First-principles data

CrTa2O6 in P42/mnm by HSE => computed E_gap 0.00 eV
C2H5CdN3O5S in No. 2 by r2SCAN+rVV10 => electron density-of-states effective mass 8.9 mₑ, N_C (300 K) 6.6e+20 per cm³, energy distance from the lowest conduction band to the next 0.02 eV, hole eff. mass 17 mₑ, density-of-states mass m_d* for holes 12 mₑ, 300 K effective density of valence-band states N_V 1e+21 per cm³
PuNi3-type YNi3 by r²SCAN => formation energy from the elements -0.35 eV per atom
In3VO6 in No. 148 by r2SCAN+U => crystallographic density D_x 6.58 g cm⁻³, formation energy with respect to competing phases 31 meV/atom
WSTe on WSe2 by r2SCAN+rVV10 with HSE06 band edges (remark: this method failed a lab check: barrier for holes) => valence-band edge of WSe2 above that of WSTe -0.569 eV
CoPd3 in No. 123 by r²SCAN => logarithmic derivative of the magnetic moment with respect to volume -0.39, B 166 GPa
Cd4MnS5 in No. 160 by r2SCAN+rVV10 => atomic volume 24.3 Å3/atom
Pt3Ni2Au in No. 123 by GGA-PBEsol => lowest q = 0 optical phonon frequency ν_opt (minus sign if imaginary) 60.03 cm-1
RbNaSiS3 in P-1 by r2SCAN+rVV10 => formation energy from the elements -1.25 eV per atom
Ti3Pt5 in No. 123 by SevenNet-l3i5 (machine-learned potential) => formation energy from the elements -0.93 eV per atom
double perovskite Ca2MgTeO6, at 300 K by r²SCAN => κ_lat (a axis) 6.2 W/(m K), κ_lat (b axis) 5.8 W/(m K), phonon thermal conductivity parallel to c 6.5 W/(m K)
C5H11NO2 in No. 14, at 2 GPa by HSE06+D3(BJ) => computed E_gap 7.53 eV
GdFe4Al8 in I4/mmm by r²SCAN => product of resistivity and electron mean free path along the least favourable axis 27.0 ×10⁻¹⁶ Ω m², transport spin polarisation 23 %
Ca2AgRuO6 in No. 146, at 600 K by r²SCAN => cubic anharmonic force as a percentage of the harmonic force at classical thermal displacements 27, four-phonon share of heat-carrying phonon scattering in per cent 11, Wigner coherence term as a percentage of total κ_L 28
Rb3TcCl7 in No. 8 by r2SCAN+rVV10 => formation energy from the elements -1.76 eV per atom
alpha-Ta5Si3, P at infinite dilution by r²SCAN (remark: it replaces Si) => solution energy at the solubility limit 0.33 eV, solute relaxation volume -1.9 Å³ per solute atom